formula  symmetry  functional  remark  result
monoclinic VCr2Pd8  C2/m, No. 12  DFT (r2SCAN)  -  unit-cell volume 323.0 Å³; number of atoms in the cell 22
triclinic Mo3WO12  P1, No. 1  PET-OMat-S (machine-learned potential)  -  unit-cell volume 224.2 Å³; number of atoms in the cell 16; volume per atom 14.01 Å³
orthorhombic NaBaSn  Imm2, No. 44  r2SCAN+rVV10  -  unit-cell volume (Z = 4) 413.4 Å³
orthorhombic FePtPd6Ni8  Cmmm, No. 65  DFT (r2SCAN)  -  unit-cell volume 408.4 Å³; number of atoms in the cell 32; volume per atom 12.76 Å³
SrNiCu2Ga4  R-3m  DFT (PBEsol)  -  unit-cell volume (hexagonal axes, 24 atoms) 404.0 Å³; volume per atom 16.83 Å³
orthorhombic Ac4Pt3Te  Amm2, No. 38  DFT (r2SCAN)  -  unit-cell volume (Z = 2) 486.1 Å³
triclinic C24H16Cd2N18  P-1, No. 2  r2SCAN+rVV10  -  unit-cell volume 630.6 Å³; number of atoms in the cell 60
trigonal ScAl3O6  P-3m1, No. 164  DFT (r2SCAN)  -  unit-cell volume 97.20 Å³; number of formula units Z 1
trigonal GaAl3N2P2  P3m1, No. 156  optB88-vdW  -  unit-cell volume 127.9 Å³; number of formula units Z 1
rhombohedral Sc2AsSb  R-3m, No. 166  PET-OMat-S (machine-learned potential)  -  unit-cell volume (hexagonal axes) 276.0 Å³; number of formula units Z 3; volume per atom 23.00 Å³
monoclinic Hg4Zn2Se3Te2S  Cm, No. 8  DFT (r2SCAN)  -  unit-cell volume 1368 Å³; number of formula units Z 4; volume per atom 28.51 Å³
tetragonal AgCuPS4  I-4, No. 82  DFT (PBEsol)  -  unit-cell volume 293.0 Å³; number of formula units Z 2
rhombohedral CrGeS2  R-3m, No. 166  HSE12s  not the ground state  unit-cell volume (hexagonal axes, 12 atoms) 237.1 Å³; volume per atom 19.75 Å³
tetragonal K3CrO4  I-42m, No. 121  DFT (r2SCAN)  -  unit-cell volume 292.8 Å³; number of atoms in the cell 16
Be2Mg3Se2Te3  R3m  SCAN+rVV10  -  unit-cell volume (hexagonal axes) 782.3 Å³; number of atoms in the cell 30
FrAu2CuS2  C2/m  DFT (PBEsol)  -  unit-cell volume 346.2 Å³; number of formula units Z 2; volume per atom 28.85 Å³
tetragonal GeP  -  DFT (r2SCAN)  -  unit-cell volume 71.88 Å³; number of formula units Z 2
cubic InB3N4  P-43m, No. 215  MACE-MPA-0 (machine-learned potential)  -  unit-cell volume (Z = 1) 65.13 Å³
monoclinic Cd3ZnS2Se2  Pm, No. 6  PET-OMat-S (machine-learned potential)  -  unit-cell volume (8 atoms) 210.9 Å³
rhombohedral MnFeTi2O6  R3, No. 146  MACE-MPA-0 (machine-learned potential)  not the ground state  unit-cell volume (hexagonal axes, Z = 3) 337.0 Å³
tetragonal MnFeZrGe2  I-4m2, No. 119  CHGNet 0.3.0 (machine-learned potential)  -  unit-cell volume (10 atoms) 153.2 Å³
LiSnI4  C2/m  r2SCAN+rVV10  -  unit-cell volume (Z = 2) 423.2 Å³
rhombohedral YBiGa2O6  R3, No. 146  DFT (PBE)  -  unit-cell volume (hexagonal axes, 30 atoms) 364.8 Å³
orthorhombic CaLaIrCu  Amm2, No. 38  BLYP  -  unit-cell volume 197.0 Å³; number of formula units Z 2